Simulation summary

| Formula | Symmetry | Theory | Unit cell volume [Å³] | Number of formula units Z | Volume per atom [Å³] |
|---|---|---|---|---|---|
| CaLuHfO3N | Pnma | PBE0 | 364.6 | 4 | 13.02 |